{"formula": "thallium niobate", "sg": "R-3, No. 148", "xc": "r2SCAN+rVV10", "field gradient Vzz (Tl) [×10²¹ V/m²]": -4.09, "field gradient's asymmetry (Tl)": 0.00, "field gradient Vzz (Nb) [×10²¹ V/m²]": 1.04, "field gradient's asymmetry (Nb)": 0.00, "quadrupole coupling size (Nb) [MHz]": 8.05, "highest NQR line (Nb) [MHz]": 1.34}
{"formula": "NaLiSr2Br6", "sg": "R3, No. 146", "xc": "r2SCAN+rVV10", "field gradient Vzz (Na) [×10²¹ V/m²]": 0.076, "field gradient's asymmetry (Na)": 0.00, "quadrupole coupling size (Na) [MHz]": 0.190, "highest NQR line (Na) [MHz]": 0.095, "field gradient Vzz (Li) [×10²¹ V/m²]": 0.005, "field gradient's asymmetry (Li)": 0.00}
{"formula": "BiInSnCl6", "sg": "P-31c", "xc": "r2SCAN+rVV10", "field gradient Vzz (Bi) [×10²¹ V/m²]": 2.47, "field gradient's asymmetry (Bi)": 0.00, "quadrupole coupling size (Bi) [MHz]": 25.2, "highest NQR line (Bi) [MHz]": 4.19, "field gradient Vzz (In) [×10²¹ V/m²]": 0.71, "field gradient's asymmetry (In)": 0.00}
{"formula": "Fr2NaCeBr6", "sg": "Fm-3m, No. 225", "xc": "r2SCAN+U", "field gradient Vzz (Fr) [×10²¹ V/m²]": 0.00, "field gradient Vzz (Na) [×10²¹ V/m²]": 0.00, "field gradient Vzz (Ce) [×10²¹ V/m²]": 0.00, "field gradient Vzz (Br) [×10²¹ V/m²]": 5.96, "field gradient's asymmetry (Br)": 0.00, "quadrupole coupling size (Br) [MHz]": 44.5}
{"formula": "Hf3Fe", "sg": "Immm", "xc": "r²SCAN", "field gradient Vzz (Fe) [×10²¹ V/m²]": 1.79, "field gradient's asymmetry (Fe)": 0.79}
{"formula": "Ag8InAl2", "sg": "P-1, No. 2", "xc": "r²SCAN", "field gradient Vzz (In) [×10²¹ V/m²]": 19.6, "field gradient's asymmetry (In)": 0.49, "quadrupole coupling size (In) [MHz]": 367, "highest NQR line (In) [MHz]": 59.9, "field gradient Vzz (Al) [×10²¹ V/m²]": -1.00, "field gradient's asymmetry (Al)": 0.27}
{"formula": "NaCa2BiCl8", "sg": "P2/m", "xc": "r2SCAN+rVV10", "field gradient Vzz (Na) [×10²¹ V/m²]": -0.46, "field gradient's asymmetry (Na)": 0.72, "quadrupole coupling size (Na) [MHz]": 1.14, "highest NQR line (Na) [MHz]": 0.620, "field gradient Vzz (Ca) [×10²¹ V/m²]": -0.84, "field gradient's asymmetry (Ca)": 0.24}
{"formula": "Cr(NH3)4ICl2", "sg": "C2/m, No. 12", "xc": "r2SCAN+U+rVV10", "field gradient Vzz (Cr) [×10²¹ V/m²]": 4.47, "field gradient's asymmetry (Cr)": 0.02, "quadrupole coupling size (Cr) [MHz]": 16.2, "highest NQR line (Cr) [MHz]": 8.10, "field gradient Vzz (N) [×10²¹ V/m²]": -4.78, "field gradient's asymmetry (N)": 0.08}
{"formula": "Ti2Ta2Co", "sg": "I4/mmm, No. 139", "xc": "r²SCAN", "field gradient Vzz (Ti) [×10²¹ V/m²]": 1.58, "field gradient's asymmetry (Ti)": 0.00, "quadrupole coupling size (Ti) [MHz]": 9.43, "highest NQR line (Ti) [MHz]": 2.02, "field gradient Vzz (Ta) [×10²¹ V/m²]": 10.0, "field gradient's asymmetry (Ta)": 0.00}
{"formula": "KVO2F2", "sg": "P21/m, No. 11", "xc": "r²SCAN", "field gradient Vzz (K) [×10²¹ V/m²]": 1.62, "field gradient's asymmetry (K)": 0.48, "quadrupole coupling size (K) [MHz]": 2.36, "highest NQR line (K) [MHz]": 1.23, "field gradient Vzz (V) [×10²¹ V/m²]": -3.75, "field gradient's asymmetry (V)": 0.88}
{"formula": "MgFeRuP2", "sg": "I-4m2, No. 119", "xc": "r²SCAN", "field gradient Vzz (Ru) [×10²¹ V/m²]": 1.69, "field gradient's asymmetry (Ru)": 0.86, "quadrupole coupling size (Ru) [MHz]": 18.8, "highest NQR line (Ru) [MHz]": 5.07, "field gradient Vzz (P) [×10²¹ V/m²]": 2.35, "field gradient's asymmetry (P)": 0.22}
{"formula": "Eu3Al2As4", "sg": "C2/c, No. 15", "xc": "r2SCAN+rVV10", "field gradient Vzz (Al) [×10²¹ V/m²]": 0.39, "field gradient's asymmetry (Al)": 0.52, "quadrupole coupling size (Al) [MHz]": 1.39, "highest NQR line (Al) [MHz]": 0.397}
{"formula": "W7Mo", "sg": "R-3m", "xc": "r²SCAN", "field gradient Vzz (Mo) [×10²¹ V/m²]": 0.83, "field gradient's asymmetry (Mo)": 0.00, "quadrupole coupling size (Mo) [MHz]": 0.443, "highest NQR line (Mo) [MHz]": 0.133}
{"formula": "AcOAt", "sg": "P4/nmm, No. 129", "xc": "r2SCAN+rVV10", "field gradient Vzz (At) [×10²¹ V/m²]": -2.65, "field gradient's asymmetry (At)": 0.00}
{"formula": "La2MnIr3As4", "sg": "P-4m2, No. 115", "xc": "r²SCAN", "field gradient Vzz (La) [×10²¹ V/m²]": 1.58, "field gradient's asymmetry (La)": 0.55, "quadrupole coupling size (La) [MHz]": 7.88, "highest NQR line (La) [MHz]": 1.64, "field gradient Vzz (Mn) [×10²¹ V/m²]": 0.45}
{"formula": "CaCd4O5", "sg": "I4/m, No. 87", "xc": "r²SCAN", "field gradient Vzz (Ca) [×10²¹ V/m²]": -0.59, "field gradient's asymmetry (Ca)": 0.00, "quadrupole coupling size (Ca) [MHz]": 0.584, "highest NQR line (Ca) [MHz]": 0.125, "field gradient Vzz (Cd) [×10²¹ V/m²]": -1.58, "field gradient's asymmetry (Cd)": 0.31}
{"formula": "TiCuAl2", "sg": "P4/mmm", "xc": "r²SCAN", "field gradient Vzz (Ti) [×10²¹ V/m²]": 0.31, "field gradient's asymmetry (Ti)": 0.00, "quadrupole coupling size (Ti) [MHz]": 1.88, "highest NQR line (Ti) [MHz]": 0.403, "field gradient Vzz (Cu) [×10²¹ V/m²]": 3.48, "field gradient's asymmetry (Cu)": 0.00}
{"formula": "CuAuAl2Te4", "sg": "Pmn21, No. 31", "xc": "r2SCAN+rVV10", "field gradient Vzz (Cu) [×10²¹ V/m²]": -1.17, "field gradient's asymmetry (Cu)": 0.59, "quadrupole coupling size (Cu) [MHz]": 6.21, "highest NQR line (Cu) [MHz]": 3.28, "field gradient Vzz (Al) [×10²¹ V/m²]": 0.44, "field gradient's asymmetry (Al)": 0.60}
{"formula": "Cu2SF", "sg": "Imma, No. 74", "xc": "r²SCAN", "field gradient Vzz (S) [×10²¹ V/m²]": 3.56, "field gradient's asymmetry (S)": 0.05, "quadrupole coupling size (S) [MHz]": 5.97, "highest NQR line (S) [MHz]": 2.99, "field gradient Vzz (F) [×10²¹ V/m²]": 9.36, "field gradient's asymmetry (F)": 0.09}
{"formula": "C15H10BrFO", "sg": "P-1, No. 2", "xc": "r2SCAN+rVV10", "field gradient Vzz (O) [×10²¹ V/m²]": -17.3, "field gradient's asymmetry (O)": 0.14, "quadrupole coupling size (O) [MHz]": 10.7, "highest NQR line (O) [MHz]": 3.20, "field gradient Vzz (Br) [×10²¹ V/m²]": 73.5, "field gradient's asymmetry (Br)": 0.09}
{"formula": "Cr2Pd8Si", "sg": "Immm, No. 71", "xc": "r²SCAN", "field gradient Vzz (Cr) [×10²¹ V/m²]": 0.55, "field gradient's asymmetry (Cr)": 0.09, "quadrupole coupling size (Cr) [MHz]": 1.99, "highest NQR line (Cr) [MHz]": 0.996, "field gradient Vzz (Si) [×10²¹ V/m²]": 4.23, "field gradient's asymmetry (Si)": 0.32}
{"formula": "La4As2PTe", "sg": "P2/m, No. 10", "xc": "r2SCAN+rVV10", "field gradient Vzz (P) [×10²¹ V/m²]": 0.34, "field gradient's asymmetry (P)": 0.47, "field gradient Vzz (Te) [×10²¹ V/m²]": -1.71, "field gradient's asymmetry (Te)": 0.26}
{"formula": "ScRh3Zn2", "sg": "P-3m1, No. 164", "xc": "r²SCAN", "field gradient Vzz (Sc) [×10²¹ V/m²]": -0.10, "field gradient's asymmetry (Sc)": 0.00, "quadrupole coupling size (Sc) [MHz]": 0.526, "highest NQR line (Sc) [MHz]": 0.113}
{"formula": "IrZnGe", "sg": "P4/nmm, No. 129", "xc": "r²SCAN", "field gradient Vzz (Zn) [×10²¹ V/m²]": -6.15, "field gradient's asymmetry (Zn)": 0.00, "quadrupole coupling size (Zn) [MHz]": 18.1, "highest NQR line (Zn) [MHz]": 5.44, "field gradient Vzz (Ge) [×10²¹ V/m²]": -10.8, "field gradient's asymmetry (Ge)": 0.00}
{"formula": "ScPt6Sn", "sg": "P4/mmm, No. 123", "xc": "r²SCAN", "field gradient Vzz (Sc) [×10²¹ V/m²]": 0.06, "field gradient's asymmetry (Sc)": 0.00, "quadrupole coupling size (Sc) [MHz]": 0.310, "highest NQR line (Sc) [MHz]": 0.066, "field gradient Vzz (Sn) [×10²¹ V/m²]": 1.70, "field gradient's asymmetry (Sn)": 0.00}
{"formula": "La4FeGa", "sg": "P-1, No. 2", "xc": "r²SCAN", "field gradient Vzz (Fe) [×10²¹ V/m²]": -1.51, "field gradient's asymmetry (Fe)": 0.70, "field gradient Vzz (Ga) [×10²¹ V/m²]": -3.16, "field gradient's asymmetry (Ga)": 0.78, "quadrupole coupling size (Ga) [MHz]": 13.1, "highest NQR line (Ga) [MHz]": 7.18}
{"formula": "La2SiO4(CN2)", "sg": "P-1, No. 2", "xc": "r²SCAN", "field gradient Vzz (Si) [×10²¹ V/m²]": -2.60, "field gradient's asymmetry (Si)": 0.40, "field gradient Vzz (C) [×10²¹ V/m²]": -4.12, "field gradient's asymmetry (C)": 0.07}
{"formula": "CaNi3ZnC", "sg": "P6/mmm, No. 191", "xc": "r²SCAN", "field gradient Vzz (Ni) [×10²¹ V/m²]": -2.17, "field gradient's asymmetry (Ni)": 0.63, "quadrupole coupling size (Ni) [MHz]": 8.48, "highest NQR line (Ni) [MHz]": 4.52, "field gradient Vzz (Zn) [×10²¹ V/m²]": -6.73, "field gradient's asymmetry (Zn)": 0.00}
{"formula": "NaIn(AsO4)F", "sg": "C2/c, No. 15", "xc": "r²SCAN", "field gradient Vzz (F) [×10²¹ V/m²]": 8.89, "field gradient's asymmetry (F)": 0.55}
{"formula": "NiAl2Si", "sg": "Pnma, No. 62", "xc": "r²SCAN", "field gradient Vzz (Ni) [×10²¹ V/m²]": -1.72, "field gradient's asymmetry (Ni)": 0.04, "quadrupole coupling size (Ni) [MHz]": 6.75, "highest NQR line (Ni) [MHz]": 3.38, "field gradient Vzz (Al) [×10²¹ V/m²]": -2.36, "field gradient's asymmetry (Al)": 0.72}
{"formula": "NaPbB5O9", "sg": "P21/c, No. 14", "xc": "r²SCAN", "field gradient Vzz (Na) [×10²¹ V/m²]": 0.99, "field gradient's asymmetry (Na)": 0.68, "quadrupole coupling size (Na) [MHz]": 2.50, "highest NQR line (Na) [MHz]": 1.34, "field gradient Vzz (Pb) [×10²¹ V/m²]": -35.9, "field gradient's asymmetry (Pb)": 0.54}
{"formula": "aluminum thiophosphate", "sg": "C2/m, No. 12", "xc": "r2SCAN+rVV10", "field gradient Vzz (Al) [×10²¹ V/m²]": -2.03, "field gradient's asymmetry (Al)": 0.20, "quadrupole coupling size (Al) [MHz]": 7.19, "highest NQR line (Al) [MHz]": 2.14, "field gradient Vzz (P) [×10²¹ V/m²]": 2.19, "field gradient's asymmetry (P)": 0.83}